DFT results

- strontium rhodium arsenide SrRh4As12 (#204): r²SCAN superconducting gap 0.77 meV, gap spread 50 %, London penetration depth 120 nm, coherence length 41 nm, Sommerfeld coefficient with phonon enhancement 35 mJ/(K² mol of formula units), states of both spins at Fermi level 0.52 per eV per atom
- titanium phosphide Ti2P (#189): r²SCAN superconducting gap 0.96 meV, gap spread 49 %, London penetration depth 110 nm, coherence length 26 nm, Sommerfeld coefficient with phonon enhancement 8.3 mJ/(K² mol of formula units), states of both spins at Fermi level 0.70 per eV per atom
- niobium sulfide Nb3S2 (#139): r²SCAN superconducting gap 0.24 meV, gap spread 120 %, London penetration depth 58 nm, coherence length 320 nm, Sommerfeld coefficient with phonon enhancement 7.1 mJ/(K² mol of formula units), states of both spins at Fermi level 0.40 per eV per atom
- BiPtTe (P213): PBEsol + SOC superconducting gap 0.20 meV, gap spread 65 %, London penetration depth 68 nm, coherence length 340 nm, Sommerfeld coefficient with phonon enhancement 5.7 mJ/(K² mol of formula units), states of both spins at Fermi level 0.51 per eV per atom